DFT results

crystal  space group  functional  result
Ni3GeS  Pmc21  r2SCAN meta-GGA  shortest Ni–S distance 2.17 Å; shortest Ni–Ge distance 2.28 Å
tetragonal ScMg₂Cu₃  P4/mmm, tetragonal  r2SCAN meta-GGA  shortest Mg–Cu distance 2.73 Å; shortest Sc–Cu distance 2.77 Å
FeVSe2  P21/c  r2SCAN+rVV10  shortest Fe–Fe distance 2.33 Å; shortest Fe–Se distance 2.40 Å; shortest V–Se distance 2.55 Å
trigonal Ba₂Mg₁₂In₇  P3̄, trigonal  r2SCAN meta-GGA  shortest Mg–In distance 2.95 Å; shortest Ba–In distance 3.65 Å
triclinic C₈H₈N₂Na₂O₁₄U  P1̄, triclinic  r2SCAN+U  shortest O–H distance 0.97 Å; shortest C–O distance 1.22 Å; shortest C–N distance 1.33 Å; shortest U–O distance 1.78 Å; shortest Na–O distance 2.34 Å
orthorhombic K₂ZnSi  Cmcm, orthorhombic  r2SCAN meta-GGA  shortest Zn–Si distance 2.35 Å; shortest K–K distance 3.50 Å
triclinic C₁₈H₁₈Cl₂N₂O₂  P1̄, triclinic  r2SCAN+rVV10  shortest H–O distance 1.00 Å; shortest H–N distance 1.01 Å; shortest C–H distance 1.08 Å; shortest C–O distance 1.35 Å; shortest C–C distance 1.39 Å; shortest C–Cl distance 1.74 Å
BaCa4Mg2  Cmmm  r2SCAN meta-GGA  shortest Mg–Mg distance 3.00 Å; shortest Ca–Mg distance 3.46 Å; shortest Ba–Mg distance 4.06 Å
K5LiO2S  P4/mmm  r2SCAN+rVV10  shortest Li–O distance 1.76 Å; shortest K–O distance 2.61 Å; shortest K–S distance 3.33 Å
trigonal ScThI₆  P3̄1m, trigonal  r2SCAN+rVV10  shortest Sc–I distance 2.95 Å; shortest Th–I distance 3.09 Å
orthorhombic Rb₂SnO₂  P2₁2₁2₁, orthorhombic  r2SCAN meta-GGA  shortest Sn–O distance 2.00 Å; shortest Rb–O distance 2.81 Å
cubic LaYRhZn  F4̄3m, cubic  r2SCAN meta-GGA  shortest La–Rh distance 3.10 Å; shortest La–Zn distance 3.10 Å; shortest Y–Rh distance 3.10 Å
hexagonal Zr₃AsP₂  P6₃/mmc, hexagonal  r2SCAN meta-GGA  shortest Zr–P distance 2.61 Å; shortest Zr–As distance 2.78 Å
tetragonal NdCrAsO  P4/nmm, tetragonal  r2SCAN meta-GGA  shortest Nd–O distance 2.33 Å; shortest Cr–As distance 2.53 Å
orthorhombic Eu₃InP₃  Pnma, orthorhombic  r2SCAN+rVV10  shortest In–P distance 2.59 Å; shortest Eu–P distance 2.92 Å
orthorhombic MgZnZrO₄  Imma, orthorhombic  r2SCAN meta-GGA  shortest Zn–O distance 2.00 Å; shortest Zr–O distance 2.07 Å; shortest Mg–O distance 2.10 Å
hexagonal LaHf₅  P6̄2m, hexagonal  r2SCAN meta-GGA  shortest Hf–Hf distance 3.13 Å; shortest La–Hf distance 3.28 Å
rhombohedral Ba₃Cr₂S₆  R3̄c, rhombohedral  r2SCAN meta-GGA  shortest Cr–S distance 2.44 Å; shortest Ba–S distance 3.18 Å
monoclinic MgRhGa₂  P2₁/c, monoclinic  r2SCAN meta-GGA  shortest Rh–Ga distance 2.48 Å; shortest Mg–Rh distance 2.74 Å
Y2Pt3ZnSn4  P-4m2  r2SCAN meta-GGA  shortest Pt–Sn distance 2.58 Å; shortest Zn–Sn distance 2.68 Å; shortest Y–Sn distance 3.28 Å
SrLaAu3  Cmcm  r2SCAN meta-GGA  shortest Au–Au distance 2.74 Å; shortest La–Au distance 3.09 Å; shortest Sr–Au distance 3.32 Å
orthorhombic ErFe₆Sn₆  Cmcm, orthorhombic  r2SCAN meta-GGA  shortest Fe–Fe distance 2.69 Å; shortest Fe–Sn distance 2.69 Å; shortest Er–Sn distance 3.00 Å
MgRuRhSb  F-43m  r2SCAN meta-GGA  shortest Mg–Rh distance 2.71 Å; shortest Mg–Ru distance 2.71 Å; shortest Ru–Sb distance 2.71 Å
monoclinic C₇H₇ClO₂S  P2₁/c, monoclinic  r2SCAN+rVV10  shortest C–H distance 1.08 Å; shortest C–O distance 1.36 Å; shortest C–S distance 1.71 Å; shortest C–Cl distance 1.80 Å
rhombohedral La₆RuIrPt₂  R3, rhombohedral  r2SCAN meta-GGA  shortest La–Ru distance 2.82 Å; shortest La–Ir distance 2.90 Å; shortest La–Pt distance 2.95 Å
monoclinic C₁₀H₁₂N₄O₄  P2₁, monoclinic  r2SCAN+rVV10  shortest H–O distance 0.99 Å; shortest H–N distance 1.04 Å; shortest C–H distance 1.08 Å; shortest C–O distance 1.23 Å; shortest C–N distance 1.31 Å
NbAtCl3  Immm  r2SCAN+rVV10  shortest Nb–Cl distance 2.32 Å; shortest Nb–At distance 2.84 Å
FePd6Pt5  Immm  r2SCAN meta-GGA  shortest Pd–Pt distance 2.69 Å; shortest Fe–Pd distance 2.70 Å; shortest Pt–Pt distance 2.71 Å
TlGa2UBr8  P2/m  r2SCAN+rVV10  shortest U–Br distance 2.68 Å; shortest Ga–Br distance 2.73 Å; shortest Tl–Br distance 3.19 Å
orthorhombic KCe₂Br₇  Cmmm, orthorhombic  r2SCAN+U  shortest Ce–Br distance 2.91 Å; shortest K–Br distance 3.93 Å
orthorhombic TlZr₂TaO₈  Cmmm, orthorhombic  r2SCAN meta-GGA  shortest Ta–O distance 1.98 Å; shortest Zr–O distance 2.09 Å; shortest Tl–O distance 2.14 Å
monoclinic Mn₂SnF₆  C2/m, monoclinic  r2SCAN+U  shortest Mn–F distance 2.07 Å; shortest Sn–F distance 2.39 Å